Calculated properties

With GGA-PBEsol, we obtain for Li2MgIn (Fm-3m) a conventional cell volume (16 atoms) of 291.2 Å³. With DFT-LDA, we obtain for CdZnPF (P-6m2) a unit cell volume of 69.97 Å³ and a number of atoms in the cell of 4. Calculations on BeHgS₂ (I-42d) with r²SCAN yield a cell volume V (Z = 4) of 308.5 Å³. Calculations on Ta₄ZnC₂P (P-6m2) with MACE-MPA-0 (machine-learned potential) yield a cell volume V (8 atoms) of 110.8 Å³. With HSE, we obtain for Hf3TiC2Ge2 (P3m1) a cell volume of 121.5 Å³, a number of atoms in the cell of 8 and a volume per atom of 15.18 Å³. With GGA-PBE, we obtain for Heusler Rh₂CuSn (Fm-3m) a volume of the conventional unit cell of 240.0 Å³ and a number of formula units Z of 4. With PBE+D3(BJ), we obtain for SbTaBr₈ (P2/m) a cell volume (10 atoms) of 314.0 Å³ and a volume per atom of 31.40 Å³. With GGA-PBEsol, we obtain for Ga8P4As3Sb (P3m1) a conventional cell volume (16 atoms) of 352.7 Å³. With r²SCAN, we obtain for Pt₂MnIn (I4/mmm) a unit-cell volume of 129.0 Å³, a number of atoms in the cell of 8 and a volume per atom of 16.12 Å³. With GGA-PBEsol, we obtain for ZnV₂O₄ (Fd-3m) (remark: not the ground state) a volume of the conventional unit cell of 576.9 Å³, a number of formula units Z of 8 and a volume per atom of 10.30 Å³. Calculations on BaSrIn₂ (P4/mmm) with r²SCAN yield a unit cell volume of 144.1 Å³ and a number of formula units Z of 1. Calculations on SrSnSb₂O₈ (C2/m) with r2SCAN+D3(BJ)-ATM yield a cell volume V of 356.8 Å³, a number of formula units Z of 2 and a volume per atom of 14.87 Å³. Calculations on Mg₄Ta₂O₉ (P3c1) with r²SCAN yield a unit cell volume (Z = 2) of 323.1 Å³. Calculations on PbLa2Nb2O9 (I4/mmm) with HSE yield a unit cell volume (28 atoms) of 391.4 Å³. Calculations on Sn₃GeO₈ (Immm) with r²SCAN yield a cell volume V of 273.1 Å³ and a number of formula units Z of 2. With PET-MAD-S 1.6 (machine-learned potential), we obtain for Rb₄SeS₅ (Cm) a volume of the unit cell of 620.7 Å³ and a number of atoms in the cell of 20. With PET-MAD-S 1.6 (machine-learned potential), we obtain for Pb2MgS2Se (P3m1) a unit cell volume of 147.4 Å³ and a number of atoms in the cell of 6. With r²SCAN, we obtain for VRuAs (Pnma) a volume of the conventional unit cell (12 atoms) of 175.2 Å³. With r²SCAN, we obtain for EuY₃V₄O₁₆ (C222) a cell volume V of 645.6 Å³ and a number of formula units Z of 2. With PET-MAD-S 1.6 (machine-learned potential), we obtain for HfS₂ (Pbca) a cell volume V (Z = 8) of 469.1 Å³ and a volume per atom of 19.55 Å³. With PET-OMat-S (machine-learned potential), we obtain for Mn₂RuZnC (P4/mmm) (remark: not the ground state) a cell volume (Z = 1) of 60.53 Å³. Calculations on As₂Se₃ (Pnma) with rev-vdW-DF2 yield a conventional cell volume of 486.2 Å³, a number of atoms in the cell of 20 and a volume per atom of 24.31 Å³. Calculations on KHgRu₂O₈ (P-1) with r²SCAN yield a volume of the unit cell (Z = 1) of 187.2 Å³. Calculations on BaCa₃Ge₂ (Pmc2₁) with r²SCAN yield a unit cell volume of 369.7 Å³ and a number of formula units Z of 2.